DFT results

| crystal | symmetry | functional | result |
|---|---|---|---|
| Cd$_2$ZnSe$_3$ | Imm2 | r2SCAN+rVV10 | energy above hull 8 meV/atom; cohesive energy 2.83 eV/atom; density 5.56 g/cm³ |
| NaLiMoF$_6$ | C2/c | r2SCAN+U | energy above hull 14 meV/atom; density 3.46 g/cm³ |
| Rb$_2$MnBr$_4$ | I4/mmm | r2SCAN+U+rVV10 | energy above hull 10 meV/atom; density 3.82 g/cm³ |
| CmPo2O5Br | I4/mmm | r2SCAN | energy above hull 0.0 meV/atom; cohesive energy 4.38 eV/atom; density 9.28 g/cm³; net moment 0.00 μB per formula unit; formation energy with spin-orbit coupling -1.611 eV/atom |
| CsNaTiTe3 | C2/c | r2SCAN+rVV10 | energy above hull 20 meV/atom; cohesive energy 3.43 eV/atom; density 4.43 g/cm³; formation energy with spin-orbit coupling -1.035 eV/atom |
| Ag2Be2F7 | C2/m | r2SCAN | energy above hull 13 meV/atom; cohesive energy 4.25 eV/atom; density 4.34 g/cm³ |
| Ba$_2$As$_2$Te$_5$ | P2$_1$ | r2SCAN+rVV10 | energy above hull 6 meV/atom; cohesive energy 3.52 eV/atom; density 5.65 g/cm³; formation energy with spin-orbit coupling -0.950 eV/atom |
| C$_{10}$H$_8$N$_2$O$_2$ | C2/c | r2SCAN+rVV10 | energy above hull 383 meV/atom; cohesive energy 5.06 eV/atom; density 1.62 g/cm³ |
| LiSrB$_9$O$_{15}$ | R3c | r2SCAN | energy above hull 1 meV/atom; cohesive energy 6.60 eV/atom; density 2.50 g/cm³ |
| Zn$_3$PBr$_2$Cl | Pm | r2SCAN+rVV10 | energy above hull 0.0 meV/atom; cohesive energy 2.68 eV/atom; density 3.99 g/cm³ |
| ordered Ba$_{0.5}$Sr$_{0.5}$ClF | P4mm | r2SCAN | energy above hull 14 meV/atom; cohesive energy 4.97 eV/atom; density 4.27 g/cm³ |
| C5H12CuIN2S | P-1 | r2SCAN+rVV10 | energy above hull 159 meV/atom; cohesive energy 4.00 eV/atom; density 2.24 g/cm³; formation energy with spin-orbit coupling -0.144 eV/atom |
| RbAgS$_3$ | C2/c | r2SCAN+rVV10 | energy above hull 57 meV/atom; cohesive energy 3.15 eV/atom; density 3.71 g/cm³ |
| C$_8$H$_7$BrO$_3$ | C2/c | r2SCAN+rVV10 | energy above hull 242 meV/atom; cohesive energy 4.96 eV/atom; density 1.94 g/cm³ |
| C$_{16}$H$_{22}$F$_4$I$_2$N$_2$ | P-1 | r2SCAN+rVV10 | energy above hull 241 meV/atom; cohesive energy 4.41 eV/atom; density 2.14 g/cm³; formation energy with spin-orbit coupling -0.257 eV/atom |
| Fe$_3$TiV$_2$(PO$_4$)$_6$ | P1 | r2SCAN+U | energy above hull 45 meV/atom; density 3.41 g/cm³ |
| KYBeTe$_3$ | Cmcm | r2SCAN+rVV10 | energy above hull 55 meV/atom; cohesive energy 3.99 eV/atom; density 4.57 g/cm³; formation energy with spin-orbit coupling -1.200 eV/atom |
| C$_{13}$H$_{13}$NO$_2$S | P-1 | r2SCAN+rVV10 | energy above hull 177 meV/atom; cohesive energy 4.97 eV/atom; density 1.43 g/cm³ |
| RbCeON | R3m | r2SCAN | energy above hull 14 meV/atom; cohesive energy 4.98 eV/atom; density 5.65 g/cm³ |
| C$_{18}$H$_{13}$FO$_2$ | P2$_1$ | r2SCAN+rVV10 | energy above hull 197 meV/atom; cohesive energy 5.34 eV/atom; density 1.45 g/cm³ |
| Tl2CaPbO6 | R3 | r2SCAN | energy above hull 18 meV/atom; cohesive energy 3.97 eV/atom; density 8.66 g/cm³; formation energy with spin-orbit coupling -1.312 eV/atom |
| LaAc$_3$Cr$_4$O$_{12}$ | Pm | r2SCAN+U | energy above hull 4 meV/atom; density 8.33 g/cm³; formation energy with spin-orbit coupling -3.189 eV/atom |
| BaSrPBr | R3m | r2SCAN+rVV10 | energy above hull 7 meV/atom; cohesive energy 4.13 eV/atom; density 4.10 g/cm³ |
| La$_2$HfN$_2$Te$_2$ | I4/mmm | r2SCAN | energy above hull 73 meV/atom; cohesive energy 5.87 eV/atom; density 7.66 g/cm³; formation energy with spin-orbit coupling -1.818 eV/atom |
| C$_{14}$H$_{17}$FO$_4$ | P-1 | r2SCAN+rVV10 | energy above hull 171 meV/atom; cohesive energy 4.80 eV/atom; density 1.48 g/cm³ |
| Na3LiZr2S6 | C2/m | r2SCAN | energy above hull 0.0 meV/atom; cohesive energy 4.55 eV/atom; density 3.07 g/cm³ |
| K$_3$AgPb$_2$O$_6$ | C2/m | r2SCAN | energy above hull 5 meV/atom; cohesive energy 3.54 eV/atom; density 6.52 g/cm³; formation energy with spin-orbit coupling -1.160 eV/atom |
| ZnSe2O5 | C2/c | r2SCAN | energy above hull 7 meV/atom; cohesive energy 3.60 eV/atom; density 4.70 g/cm³ |
| TiP$_2$Se$_6$ | Fdd2 | r2SCAN+rVV10 | energy above hull 0.0 meV/atom; cohesive energy 3.63 eV/atom; density 3.86 g/cm³ |
| Rb$_2$Y$_2$TiSe$_6$ | C2/m | r2SCAN+rVV10 | energy above hull 49 meV/atom; cohesive energy 4.65 eV/atom; density 4.34 g/cm³ |
| SrCaSiS$_4$ | P2$_1$/m | r2SCAN | energy above hull 11 meV/atom; cohesive energy 4.69 eV/atom; density 2.86 g/cm³ |
| CaZnVF$_6$ | P-31c | r2SCAN+U | energy above hull 27 meV/atom; density 3.76 g/cm³ |